Computed values

KCuO2 (space group Cmcm) by derived from DFT (r2SCAN) -> band gap of the r2SCAN run from which G0W0 starts 1.27 eV